DFT results

Valence-band holes in K(HF)(H2PO4) [No. 14] was studied in r2SCAN+SOC (remark: The holes are so heavy that they may hop rather than move in bands, which the calculation assumes), where its thermoelectric power (TEP) at 300 K with doping of 1e+18 per cubic centimetre equals 836 uV/K, its thermoelectric power (TEP) at 300 K with doping of 1e+19 per cubic centimetre equals 637 uV/K, its thermoelectric power (TEP) at 300 K with doping of 1e+20 per cubic centimetre equals 438 uV/K and its thermoelectric power (TEP) at 300 K with doping of 1e+21 per cubic centimetre equals 237 uV/K.
Valence-band holes in Ca2BiGaO6 [No. 14] was studied in r2SCAN+SOC, where its thermoelectric power (TEP) at 300 K with doping of 1e+18 per cubic centimetre equals 723 uV/K, its thermoelectric power (TEP) at 300 K with doping of 1e+19 per cubic centimetre equals 525 uV/K, its thermoelectric power (TEP) at 300 K with doping of 1e+20 per cubic centimetre equals 328 uV/K and its thermoelectric power (TEP) at 300 K with doping of 1e+21 per cubic centimetre equals 143 uV/K.
Conduction electrons in ThSe2 [No. 62] was studied in HSE06+SOC, where its thermoelectric power (TEP) at 300 K with doping of 1e+18 per cubic centimetre equals -440 uV/K, its thermoelectric power (TEP) at 300 K with doping of 1e+19 per cubic centimetre equals -246 uV/K and its thermoelectric power (TEP) at 300 K with doping of 1e+20 per cubic centimetre equals -80 uV/K.
Conduction electrons in Li8PbO6 [No. 148] was studied in r2SCAN+SOC, where its thermoelectric power (TEP) at 300 K with doping of 1e+18 per cubic centimetre equals -454 uV/K, its thermoelectric power (TEP) at 300 K with doping of 1e+19 per cubic centimetre equals -260 uV/K, its thermoelectric power (TEP) at 300 K with doping of 1e+20 per cubic centimetre equals -98 uV/K and its thermoelectric power (TEP) at 300 K with doping of 1e+21 per cubic centimetre equals -25 uV/K.
Within HSE06+SOC, valence-band holes in CaIn2P2 [No. 166] is found to have a thermoelectric power (TEP) at 300 K with doping of 1e+18 per cubic centimetre of 367 uV/K, a thermoelectric power (TEP) at 300 K with doping of 1e+19 per cubic centimetre of 179 uV/K and a thermoelectric power (TEP) at 300 K with doping of 1e+20 per cubic centimetre of 51 uV/K.
Conduction electrons in Zn2NI [No. 62] was studied in HSE06+SOC, where its thermoelectric power (TEP) at 300 K with doping of 1e+18 per cubic centimetre equals -289 uV/K, its thermoelectric power (TEP) at 300 K with doping of 1e+19 per cubic centimetre equals -118 uV/K and its thermoelectric power (TEP) at 300 K with doping of 1e+20 per cubic centimetre equals -31 uV/K.
Within HSE06+SOC, valence-band holes in Sr3Mo2N6 [No. 44] is found to have a thermoelectric power (TEP) at 300 K with doping of 1e+18 per cubic centimetre of 651 uV/K, a thermoelectric power (TEP) at 300 K with doping of 1e+19 per cubic centimetre of 453 uV/K, a thermoelectric power (TEP) at 300 K with doping of 1e+20 per cubic centimetre of 255 uV/K and a thermoelectric power (TEP) at 300 K with doping of 1e+21 per cubic centimetre of 76 uV/K.
Valence-band holes in olivine-type CaMgGeO4 was studied in r2SCAN+SOC, where its thermoelectric power (TEP) at 300 K with doping of 1e+18 per cubic centimetre equals 714 uV/K, its thermoelectric power (TEP) at 300 K with doping of 1e+19 per cubic centimetre equals 516 uV/K, its thermoelectric power (TEP) at 300 K with doping of 1e+20 per cubic centimetre equals 321 uV/K and its thermoelectric power (TEP) at 300 K with doping of 1e+21 per cubic centimetre equals 146 uV/K.
Valence-band holes in Ga2GeO5 [No. 63] was studied in r2SCAN+SOC, where its thermoelectric power (TEP) at 300 K with doping of 1e+18 per cubic centimetre equals 660 uV/K, its thermoelectric power (TEP) at 300 K with doping of 1e+19 per cubic centimetre equals 462 uV/K, its thermoelectric power (TEP) at 300 K with doping of 1e+20 per cubic centimetre equals 267 uV/K and its thermoelectric power (TEP) at 300 K with doping of 1e+21 per cubic centimetre equals 104 uV/K.
Within r2SCAN+SOC, valence-band holes in SmOBr [No. 129] is found to have a thermoelectric power (TEP) at 300 K with doping of 1e+18 per cubic centimetre of 627 uV/K, a thermoelectric power (TEP) at 300 K with doping of 1e+19 per cubic centimetre of 430 uV/K, a thermoelectric power (TEP) at 300 K with doping of 1e+20 per cubic centimetre of 241 uV/K and a thermoelectric power (TEP) at 300 K with doping of 1e+21 per cubic centimetre of 86 uV/K.
Valence-band holes in Sc3AlO6 [No. 148] was studied in HSE06+SOC, where its thermoelectric power (TEP) at 300 K with doping of 1e+18 per cubic centimetre equals 744 uV/K, its thermoelectric power (TEP) at 300 K with doping of 1e+19 per cubic centimetre equals 545 uV/K, its thermoelectric power (TEP) at 300 K with doping of 1e+20 per cubic centimetre equals 348 uV/K and its thermoelectric power (TEP) at 300 K with doping of 1e+21 per cubic centimetre equals 161 uV/K.
Conduction electrons in SrNi2S4 [No. 11] was studied in r2SCAN+SOC (remark: The undoped crystal's own electrons and holes change the coefficient by 10 μV/K or more up to 10¹⁸ per cm³ at 600 K and up to 10¹⁹ at 900 K, and the second set's often at heavier doping and lower temperature too. Those values hang on the gap, and on giving electrons and holes the same relaxation time. r2SCAN usually makes a gap too narrow), where its thermoelectric power (TEP) at 300 K with doping of 1e+18 per cubic centimetre equals -514 uV/K, its thermoelectric power (TEP) at 300 K with doping of 1e+19 per cubic centimetre equals -317 uV/K, its thermoelectric power (TEP) at 300 K with doping of 1e+20 per cubic centimetre equals -133 uV/K and its thermoelectric power (TEP) at 300 K with doping of 1e+21 per cubic centimetre equals -31 uV/K.